{"formula": "fcc Pt(110)/tetragonal Ga2AsP(100) [zincblende (110)] interface", "xc": "r2SCAN+rVV10", "remark": "this method failed a lab check: work of separation", "ideal work of separation [J m⁻²]": 3.22}
{"formula": "RhAu2In2Bi2", "sg": "C2/m", "xc": "r2SCAN", "imaginary part of the dielectric constant due to interband transitions at 3 eV": 13, "imaginary part of the dielectric constant due to interband transitions at 5 eV": 4.7}
{"formula": "BaTe2O6", "sg": "Cmcm", "xc": "r2SCAN", "temperature derivative of thermal pressure in the a direction at 300 K [MPa/K]": 3.3, "temperature derivative of thermal pressure in the b direction at 300 K [MPa/K]": 3.0, "∂Pc/∂T at constant strain at 300 K [MPa/K]": 3.1}
{"formula": "ZnMn2SnO6", "sg": "R3", "xc": "r2SCAN+U and HSE06", "single-crystal elastic constant C15 [GPa]": -5.2}
{"formula": "Rb5AgAs2", "sg": "P63/mmc", "xc": "HSE06", "computed minimum direct band gap [eV]": 0.93, "computed band gap in the presence of spin-orbit coupling [eV]": 0.72}
{"formula": "NaHg2O2I", "sg": "P6222", "xc": "r2SCAN + spin-orbit coupling", "σ/τ (undoped, 900 K) [×10¹⁸ per Ω m s]": 0.00031}
{"formula": "LaGeSb", "sg": "Cmcm", "xc": "r2SCAN+rVV10", "compression modulus [GPa]": 69}
{"formula": "Li2Mg2P3O9N", "sg": "P213", "case": "P vacancy", "xc": "HSE06", "(3−/2−) level relative to the valence band maximum [eV]": 4.22, "(3−/2−) level's depth below the conduction band minimum [eV]": 3.24}